DFT results

crystal	space group	theory	remark	result
hexagonal HfCrSi	P-62m, No. 189	r2SCAN meta-GGA	-	volume of the unit cell 140.1 Å³; number of atoms in the cell 9
monoclinic WCu4	C2/m, No. 12	optB88-vdW	-	cell volume 130.7 Å³; number of atoms in the cell 10
rhombohedral Mg5SeS4	R-3m, No. 166	r2SCANh	-	cell volume V (hexagonal axes) 543.3 Å³; number of formula units Z 3; volume per atom 18.11 Å³
triclinic CmBr2Cl6	P-1, No. 2	r2SCAN+rVV10	-	unit cell volume (18 atoms) 541.1 Å³
rhombohedral HgZnS2	R3m, No. 160	PET-OMAD-S (machine-learned potential)	-	volume of the conventional unit cell (hexagonal axes) 265.2 Å³; number of formula units Z 3
orthorhombic Sr2ZrSnO6	Pmm2, No. 25	rigid-ion Morse (force field)	doubtful	conventional cell volume 139.6 Å³; number of atoms in the cell 10; volume per atom 13.96 Å³
tetragonal copper germanide (Cu3Ge)	I4/mmm, No. 139	DFT (PBEsol)	-	unit-cell volume 97.75 Å³; number of formula units Z 2
orthorhombic iridium monosilicide (IrSi)	Pmmn, No. 59	DFT (PBEsol)	-	unit cell volume (Z = 2) 53.88 Å³
tetragonal lanthanum antimonide (LaSb)	P4/mmm, No. 123	DFT (PBEsol)	-	volume of the conventional unit cell (2 atoms) 57.95 Å³
trigonal Cd3HgS2Te2	P3m1, No. 156	PET-OMat-S (machine-learned potential)	-	unit cell volume 249.7 Å³; number of formula units Z 1
cubic tricopper silicide (Cu3Si)	Pm-3m, No. 221	DFT (PBEsol)	-	unit cell volume (Z = 1) 46.16 Å³
tetragonal Ce3Ni2O6	I4/mmm, No. 139	DFT (PBEsol)	-	unit cell volume 271.7 Å³; number of atoms in the cell 22
AgCu2Al	Pm	DFT (PBEsol)	-	unit-cell volume (8 atoms) 109.1 Å³; volume per atom 13.64 Å³
body-centered tetragonal indium	-	DFT (PBEsol)	-	unit-cell volume 51.02 Å³; number of atoms in the cell 2
alpha-sodium disulfide	-	PET-OMAD-S (machine-learned potential)	-	unit-cell volume 265.8 Å³; number of atoms in the cell 12
Cs2K2Mg4Bi3Sb	I4mm	r2SCANh	-	cell volume (24 atoms) 870.5 Å³